| crystal | symmetry | theory | result |
|---|---|---|---|
| Cs2NaInI6 | #225 | r²SCAN+rVV10 | energy above hull 26 meV/atom; cohesive energy 2.67 eV/atom; density 4.53 g/cm³; formation energy with spin-orbit coupling -1.252 eV/atom |
| Rb2Zn3Se4 | #72 | r²SCAN+rVV10 | energy above hull 0.0 meV/atom; cohesive energy 3.02 eV/atom; density 4.79 g/cm³ |